Calculated properties

Au3Ag4Pd2In3 (P3m1) / DFT (PBEsol) / cell volume V (Z = 1) 212.2 Å³
orthorhombic N$_4$NbTaZr$_2$ (Pmm2, no. 25) / AM05 / cell volume V 88.62 Å³ / number of formula units Z 1 / volume per atom 11.08 Å³
triclinic I$_2$S$_2$Zr (P$\bar{1}$, no. 2) / SevenNet-0+D3(BJ) (machine-learned potential) / cell volume V (10 atoms) 288.5 Å³
CrCo4Ga3 (P4/mmm) / DFT (PBEsol) / cell volume V (8 atoms) 91.10 Å³
monoclinic CrP$_4$W (Cm, no. 8) / MACE-MPA-0 (machine-learned potential) / cell volume V 167.7 Å³ / number of atoms in the cell 12
hexagonal SbZr (P6$_3$/mmc, no. 194) / r2SCAN+rVV10 / cell volume V 101.1 Å³ / number of atoms in the cell 4
CaOF (C2/m) / r2SCAN+D3(BJ) / cell volume V (12 atoms) 154.9 Å³
fcc metallic silver / DFT (PBEsol) / cell volume V 66.63 Å³ / number of atoms in the cell 4